MoSeTe [R3m], sheet, 1 layer / SevenNet-0+D3(BJ) (machine-learned potential) / cleavage energy: 0.55 J/m²
monoclinic indium bromide InBr3 [C2/m], freestanding sheet, number of layers: 2 / PET-MAD-S 1.6+D3(BJ) (machine-learned potential) / cleavage energy: 0.22 J/m²
Bi2Sb2SeSTe4 [Cm], sheet, 2 layers / PBE+D3(BJ) / cleavage energy: 0.48 J/m²
tetragonal In2SbBi [P4mm], freestanding sheet, number of layers: 4 / vdW-DF-cx / cleavage energy: 0.80 J/m²
Pt2PBr [R3m], sheet, 3 layers / PBE+D3(BJ) / cleavage energy: 0.56 J/m²
4Hb-TaSe2, freestanding sheet, number of layers: 2 / LDA / cleavage energy: 0.45 J/m²
tetragonal Ge2Si [I4/mmm], freestanding sheet, number of layers: 4 / rev-vdW-DF2 / cleavage energy: 0.76 J/m²
tetradymite-type Sb2SeTe2, freestanding sheet, 1L / PBE+D3(BJ) / cleavage energy: 0.45 J/m²
monoclinic tungsten molybdenum oxide WMoO4 [Cm], freestanding sheet, 1L / PET-OMat-S+D3(BJ) (machine-learned potential) / cleavage energy: 0.40 J/m²
orthorhombic PAsO4 [Pnma], freestanding sheet, 1L / rev-vdW-DF2 / cleavage energy: 0.84 J/m²
rhombohedral BiScSe2Te [R3m], freestanding sheet, 1L / optB88-vdW / cleavage energy: 0.40 J/m²
PtS2 [P-3m1], sheet, 5 layers / PBE+D3(BJ) / cleavage energy: 0.62 J/m²
hexagonal In2SeS [P63mc], freestanding sheet, number of layers: 3 / PBE+D3(BJ) / cleavage energy: 0.30 J/m²
alpha-MoO3, freestanding sheet, 1L / r²SCAN+rVV10 / cleavage energy: 0.41 J/m²
β-GaSe, freestanding sheet, number of layers: 2 / PET-OMAD-S+D3(BJ) (machine-learned potential) / cleavage energy: 0.49 J/m²
monoclinic BiSbTe3 [P2/m], freestanding sheet, number of layers: 2 / SevenNet-l3i5+D3(BJ) (machine-learned potential) / cleavage energy: 0.45 J/m²
graphite (C) [P63/mmc], freestanding sheet, number of layers: 3 / r²SCAN+rVV10 / cleavage energy: 0.41 J/m²
Hf2ZrS2Se4 [Cm], sheet, 2 layers / PBE+D3(BJ) / cleavage energy: 0.43 J/m²
monoclinic As2Se3 [P21/c], freestanding sheet, 1L / SevenNet-0+D3(BJ) (machine-learned potential) (remark: doubtful: it relaxed to a cell whose proportions differ from the given one's by over 8%) / cleavage energy: 0.43 J/m²
ZrSnS4 [P2/m], sheet, 4 layers / PBE+D3(BJ) / cleavage energy: 0.38 J/m²
Sn4S5Se3 [Pm], sheet, 2 layers / PET-OMAD-S+D3(BJ) (machine-learned potential) / cleavage energy: 0.53 J/m²
rhombohedral GeBi2Te4 [R3m], freestanding sheet, 1L / PET-OMat-S (machine-learned potential) (remark: doubtful: it includes the strain energy of another functional's geometry) / cleavage energy: 0.08 J/m²
rhombohedral PbZnSeTe [R3m], freestanding sheet, number of layers: 4 / PET-MAD-S 1.6+D3(BJ) (machine-learned potential) / cleavage energy: 0.28 J/m²
rhombohedral indium telluride InTe [R3m], freestanding sheet, number of layers: 2 / PBE+D3(BJ) / cleavage energy: 0.31 J/m²